| formula | functional | remark | valence offset (film less substrate) [eV] | conduction offset (film less substrate) [eV] |
|---|---|---|---|---|
| SnTe(110)/CuGaS2(110) heterointerface, lattice match 2 | r2SCAN+rVV10 with HSE06 band edges | - | 0.881 | -1.05 |
| MgTe(11-20)/Gd3GaO6(110) heterointerface | r2SCAN+rVV10 with HSE06 band edges | 4f levels left out | 1.68 | -0.529 |
| YOF(01-12)/BaNiF6(10-10) heterointerface | r2SCAN+rVV10 with HSE06 band edges | - | 2.63 | 5.31 |
| OsAs2(101)/Si(100) heterointerface | r2SCAN+rVV10 with HSE06 band edges | - | -0.0454 | 0.0930 |
| CuAlS2(110)/Ta3N5(001) heterointerface | r2SCAN+rVV10 with HSE06 band edges | - | 0.847 | 1.75 |
| Ba2MgWO6(100)/BaZnOS(010) heterointerface | r2SCAN+rVV10 with HSE06 band edges | - | -1.19 | -0.28 |
| cubic HfO2(110)/YNiSb(110) heterointerface | r2SCAN+rVV10 with HSE06 band edges | - | -4.09 | 0.94 |
| GaF3(10-14)/SrTiO3(110) heterointerface | r2SCAN+rVV10 with HSE06 band edges | - | -3.41 | 1.01 |
| P21/c HfO2(10-1) on P4mm BaTiO3(110) | r2SCAN+rVV10 with HSE06 band edges | - | -0.239 | 2.14 |
| rhombohedral GeTe(11-20)/SnSe2(0001) heterointerface | r2SCAN+rVV10 with HSE06 band edges | - | 0.895 | 0.332 |
| SrCl2(110)/KBiS2(10-14) heterointerface | r2SCAN+rVV10 with HSE06 band edges | - | -1.91 | 3.05 |
| GaAs(111)B/cubic CdS(111)A heterointerface, lattice match 3 | r2SCAN+rVV10 with HSE06 band edges | not checked against measurements | 1.69 | 0.89 |
| AlP(100)/SnO(001) heterointerface | r2SCAN+rVV10 with HSE06 band edges | - | -0.29 | 1.73 |
| F-43m BeTe(110) on Cmce LaOS(111) | r2SCAN+rVV10 with HSE06 band edges | - | -0.90 | -1.03 |
| Fm-3m Mg2Ge(111) on C2/m As2Te3(001) | r2SCAN+rVV10 with HSE06 band edges | - | 0.36 | 0.12 |
| orthorhombic BaTiO3(010)/BP(110) heterointerface | r2SCAN+rVV10 with HSE06 band edges | - | -2.82 | -1.25 |